DFT results

Task: estimate the DFT (r2SCAN) result for MgZnIn2N2S2 in Pca21.
Answer: unit cell volume 574.1 Å³ and number of formula units Z 4

Task: estimate the optB88-vdW result for Ga2InN3 in I-4m2.
Answer: unit cell volume (Z = 2) 159.5 Å³

Q: What does GFN1-xTB (tight binding) give for ordered Ge0.2Si0.8 in R-3m?
A: The conventional cell volume (hexagonal axes) is 671.7 Å³ and the number of atoms in the cell is 30.

Q: What does DFT (r2SCAN) give for Ga2Mg3N4 in C2/c?
A: The conventional cell volume is 405.0 Å³ and the number of formula units Z is 4.

Q: What does r²SCAN+rVV10 give for F2Li in Pnnm?
A: The volume of the conventional unit cell is 56.16 Å³ and the number of atoms in the cell is 6.

Q: What does CHGNet 0.3.0 (machine-learned potential) give for rock-salt NZr?
A: The cell volume V is 98.27 Å³, the number of formula units Z is 4 and the volume per atom is 12.28 Å³.

Task: estimate the DFT-PBEsol result for InMgPd in F-43m.
Answer: unit cell volume (12 atoms) 249.1 Å³ and volume per atom 20.76 Å³

Q: What does SevenNet-l3i5 (machine-learned potential) give for GaInS6Sc2 in R3?
A: The unit cell volume (hexagonal axes) is 635.2 Å³, the number of formula units Z is 3 and the volume per atom is 21.17 Å³.